Calculated properties

SevenNet-0 (machine-learned potential) run on trigonal Cu3Pt2 (P-3m1) finished: enthalpy of formation = 0.1 eV per atom
PBEsol run on In2GaTe2Se (Immm), -1.5% uniaxial strain along [010] finished: volume = 26 Å³/atom
a fit to the RPA's screening (on r2SCAN's bands) run on rhombohedral GaMgCl3 (R-3) finished: range-separation parameter = 1.20 Å⁻¹
PBEsol run on Si2Ge (Pm) finished: volume = 20 Å³/atom
PET-OMat-S (machine-learned potential) run on InGaAl2SeS5 (Pm) finished: Γ-point frequency of the computational cell's topmost phonon branch = 502.9 cm-1, enthalpy of mixing ΔH_mix from the Pm end members InGaAl2Se6 and InGaAl2S6 = 8.459 meV per atom
PBEsol with the coupling to phonons run on Pt2NbAl (P63/mmc) finished: Sommerfeld constant γ = 10.64 mJ/(mol K²)
r2SCAN+U run on BeMo2O2(P2O7)2 (P-421c) finished: largest local moment = 0.41 Bohr magnetons, μ_0M_s = 0.00 T, lowest energy among non-FM spin configurations, referenced to FM = -2 meV per magnetic atom
a calculation of effective masses (r2SCAN on HSE06's structure, without spin-orbit coupling) run on tetragonal GaBeBO4 (I-4) finished: minimum eigenvalue of the hole effective-mass tensor = 2.65 mₑ, highest hole effective mass in any crystal direction = 6.53 mₑ, separation ΔE between the top valence band and the next lower band at the hole band edge = 0.81 eV, minimum energy separation to the next conduction band for states near the CBM = 2.43 eV, smallest energy separation to the next band among states near the valence band maximum = 0.34 eV